Compound  Space group  Theory  Result
Sc2FePd  P4/mmm  HSEsol  unit cell volume 63.39 Å³; number of atoms in the cell 4; volume per atom 15.85 Å³
Lu2BiS3Cl3  Pmmn  r2SCAN+D4  volume of the conventional unit cell 478.1 Å³; number of formula units Z 2; volume per atom 26.56 Å³
Ag7Mg  Fmmm  HSE06  cell volume V 569.5 Å³; number of atoms in the cell 32
Ti3Ir2NiGaSi2  Amm2  MACE-MPA-0 (machine-learned potential)  unit cell volume 255.2 Å³; number of formula units Z 2; volume per atom 14.18 Å³